Computed values

formula & symmetry & case & method & result \\
\hline
hexagonal UMo$_{13}$P$_{9}$ & P$\bar{6}$m2 & - & r2SCAN & interband ε2 (3 eV) 18; interband ε2 (5 eV) 11 \\
CdPtGeO5 & C2/c & N on O's site, site 8f at 0.11 0.21 0.62 & DD-RSH-CAM & transition level above valence band (0/-1) 0.92 eV; transition level below conduction band (0/-1) 2.49 eV \\
NaScVCl6 & P-31c & - & r2SCAN+U & nearest neighbours (Sc–Cl) 2.50 Å; nearest neighbours (V–Cl) 2.50 Å; nearest neighbours (Na–Cl) 2.82 Å \\
Ba4BiAsO & I4mm & - & r2SCAN shifted to the HSE06 gap + spin-orbit coupling & refractive index at 589 nm (across c) 3.36; refractive index at 589 nm (along c) 3.59 \\
trigonal RbScTe$_{2}$ & P$\bar{3}$m1 & - & PBEsol & elastic Debye temperature 203.0 K \\
hexagonal FeNiP & P$\bar{6}$2m & on the lattice of FeNiAs & PBEsol+DMFT & largest lasting moment of a d shell in the paramagnet 1.454 μB; largest instantaneous moment of a d shell 2.164 μB; mass enhancement of the quasiparticles 3.399 \\
Sr7Sn(BO3)6 & R-3 & at 300 K & r2SCAN & frequency below which heat is carried in 100 nm grains (50%) 47 cm-1; frequency below which heat is carried in 100 nm grains (90%) 189 cm-1 \\
hexagonal Ta$_{6}$NiSn$_{2}$ & P$\bar{6}$2m & - & r2SCAN & plasma frequency 2.50 eV; rms Fermi velocity 3.00 ×10⁵ m/s; resistivity times mean free path 24.8 ×10⁻¹⁶ Ω m²; lowest plasma frequency 1.96 eV; highest plasma frequency 3.33 eV; resistivity times mean free path along best axis 13.6 ×10⁻¹⁶ Ω m² \\